First-principles data

Q: What does PET-OMat-S (machine-learned potential) give for Pt5FeZn4 (P4/mmm)?
A: The volume of the conventional unit cell (Z = 1) is 145.1 Å³ and the volume per atom is 14.51 Å³.

Q: What does PET-OMat (a learned potential that was trained on PBE), at its own relaxed structure and not DFT's give for FeB-type HfSi?
A: The volume of the conventional unit cell (Z = 4) is 137.4 Å³ and the volume per atom is 17.18 Å³.

Q: What does PET-MAD-S 1.6 (machine-learned potential) give for W (I4/mmm)?
A: The volume of the conventional unit cell (2 atoms) is 32.52 Å³ and the volume per atom is 16.26 Å³.

Task: estimate the DFT (PBEsol) result for Ti₂Cu₃Ag₃ (Pmm2).
Answer: volume of the conventional unit cell (Z = 1) 116.0 Å³